Computed values

PET-MAD-S 1.6 (machine-learned potential) gives B1 strontium sulphide a cell volume (8 atoms) of 221.2 Å³ and a volume per atom of 27.65 Å³.
DFT-HSE06 gives LaYMo2N6 in Pm, #6 a cell volume of 159.7 Å³ and a number of atoms in the cell of 10.
DFT-r2SCAN predicts that Ba2MgSb2 in P-3m1, #164 has a cell volume of 197.7 Å³ and a number of atoms in the cell of 5.
DFT-r2SCAN gives zinc-blende gallium(III) arsenide in F-43m, #216 a cell volume of 182.0 Å³ and a number of atoms in the cell of 8.